DFT results

| crystal | symmetry | method | result |
|---|---|---|---|
| Cd4HgSe5 | P3m1, No. 156 | Stillinger-Weber (force field) | unit cell volume 555.5 Å³; number of atoms in the cell 20 |
| SrLi2Y3S6 | C2/m, No. 12 | r2SCAN meta-GGA | unit cell volume (24 atoms) 527.7 Å³ |
| W2IrNi | Pmm2, No. 25 | SOGGA11 | unit cell volume (Z = 1) 57.99 Å³ |
| Hf2OSe | R3m, No. 160 | GGA-PBEsol | unit cell volume (hexagonal axes) 180.3 Å³; number of formula units Z 3 |
| BaThV2O8 | I-4m2, No. 119 | r2SCAN meta-GGA | unit cell volume (24 atoms) 377.0 Å³; volume per atom 15.71 Å³ |
| Ca2ZnBi2 | Pmmn, No. 59 | r2SCAN meta-GGA | unit cell volume 299.2 Å³; number of formula units Z 2 |
| YRe4B4 | P4_2/nmc, No. 137 | r2SCAN meta-GGA | unit cell volume 218.3 Å³; number of atoms in the cell 18; volume per atom 12.13 Å³ |
| PNO | Cc, No. 9 | GGA-PBEsol | unit cell volume (Z = 4) 152.3 Å³ |